- monoclinic ZrO₂ (P2₁/c), La substituting for Zr adjacent to C substituting for O: PBE0 (remark: the host may rearrange around C_O–La_Zr(+5); C_O–La_Zr(+5) may not be converged; C_O(+6) may not be converged) pairing energy ((C_O–La_Zr)••••• from C_O•••••• + La_Zr′, isolated defects minus complex) 1.67 eV
- m-HfO₂, Sc substituting for Hf adjacent to N substituting for O: HSE pairing energy (E_F = E_v + E_g/2, isolated defects minus complex) -0.39 eV, pairing energy (n-type limit, E_F = E_c, isolated defects minus complex) -0.39 eV, pairing energy (neutral pair from neutral constituents, isolated defects minus complex) 1.66 eV
- quartz (SiO₂) (P3₂21), S substituting for O adjacent to Mg substituting for Si: HSE (remark: the host may rearrange around Mg_Si(+1); a lower state of Mg_Si(+1) may be missing) pairing energy ((Mg_Si–S_O)•• from Mg_Si• + S_O•, isolated defects minus complex) 6.50 eV
- β-Ga₂O₃, Li substituting for Ga adjacent to Ca substituting for Ga: HSE pairing energy ((Ca_Ga–Li_Ga)× from Ca_Ga′ + Li_Ga•, isolated defects minus complex) 1.56 eV, pairing energy ((Ca_Ga–Li_Ga)′ from Ca_Ga′ + Li_Ga×, isolated defects minus complex) 0.96 eV, pairing energy ((Ca_Ga–Li_Ga)′′ from Ca_Ga′ + Li_Ga′, isolated defects minus complex) 0.11 eV, pairing energy ((Ca_Ga–Li_Ga)′′′ from Ca_Ga′ + Li_Ga′′, isolated defects minus complex) -0.88 eV
- ZrHfO₄ (Pc), H at an interstitial site adjacent to Ti substituting for Hf, an ordered alloy: HSE pairing energy (E_F = E_v + E_g/2, isolated defects minus complex) 0.15 eV, pairing energy (n-type limit, E_F = E_c, isolated defects minus complex) -0.02 eV, pairing energy (neutral pair from neutral constituents, isolated defects minus complex) 2.06 eV